* SrCuIrO6 (C2): DFT-r2SCAN magnitude of the Ir spin magnetic moment with spin-orbit coupling 0.52 μB
* C₁₀H₆Br₂Cl₂CuI₂N₂ (C2/c): r2SCAN+rVV10 magnitude of the Cu spin magnetic moment with spin-orbit coupling 0.59 μB, total spin magnetic moment with spin-orbit coupling 1.00 μB per formula unit
* YbNi₂F₈ (C2): r2SCAN+U magnitude of the Yb spin magnetic moment with spin-orbit coupling 0.89 μB
* Sr6AlIr2O12 (C2/m): DFT-r2SCAN magnitude of the Ir spin magnetic moment with spin-orbit coupling 0.55 μB, total spin magnetic moment with spin-orbit coupling 2.57 μB per formula unit
* KAc₂UO₆ (Pnnm): r2SCAN+U magnitude of the U spin magnetic moment with spin-orbit coupling 0.82 μB, total spin magnetic moment with spin-orbit coupling 0.94 μB per formula unit
* LiNpS₂ (I4₁/amd): DFT-r2SCAN magnitude of the Np spin magnetic moment with spin-orbit coupling 3.48 μB, total spin magnetic moment with spin-orbit coupling 3.87 μB per formula unit
* Rb2NbI5Cl (I4mm): r2SCAN+rVV10 magnitude of the Nb spin magnetic moment with spin-orbit coupling 0.61 μB
* Tl₂ReBr₆ (P1̄): r2SCAN+rVV10 magnitude of the Re spin magnetic moment with spin-orbit coupling 1.86 μB
* Pb₂CuPuO₈ (C2/m): DFT-r2SCAN magnitude of the Cu spin magnetic moment with spin-orbit coupling 0.56 μB, magnitude of the Pu spin magnetic moment with spin-orbit coupling 1.60 μB
* Sr₂NpZrS₆ (P2₁/c): r2SCAN+rVV10 magnitude of the Np spin magnetic moment with spin-orbit coupling 2.74 μB
* Na4OsO5 (I4): DFT-r2SCAN magnitude of the Os spin magnetic moment with spin-orbit coupling 0.74 μB, total spin magnetic moment with spin-orbit coupling 1.86 μB per formula unit
* FeIrO₄ (I4₁md): r2SCAN+U magnitude of the Fe spin magnetic moment with spin-orbit coupling 3.88 μB, magnitude of the Ir spin magnetic moment with spin-orbit coupling 0.39 μB
* Tl₂Pu₂HfSe₆ (C2/m): r2SCAN+rVV10 magnitude of the Pu spin magnetic moment with spin-orbit coupling 4.62 μB, total spin magnetic moment with spin-orbit coupling 9.70 μB per formula unit
* FePt₈Cu₂ (C2/m): DFT-r2SCAN magnitude of the Fe spin magnetic moment with spin-orbit coupling 3.50 μB, magnitude of the Pt spin magnetic moment with spin-orbit coupling 0.13 μB
* K₂RhTe₃O₁₂ (R3̄m): DFT-r2SCAN magnitude of the Rh spin magnetic moment with spin-orbit coupling 0.50 μB
* Cs₄AcU₃Se₈ (R3̄m): r2SCAN+rVV10 magnitude of the U spin magnetic moment with spin-orbit coupling 2.56 μB, total spin magnetic moment with spin-orbit coupling 8.67 μB per formula unit